Simulation summary

r2SCAN meta-GGA predicts that TaPt2 [Cmcm, #63] has a unit cell volume of 193.4 Å³ and a number of atoms in the cell of 12.

SevenNet-l3i5 (machine-learned potential) gives tetragonal rutile tin(IV) oxide a unit cell volume of 75.66 Å³ and a number of atoms in the cell of 6.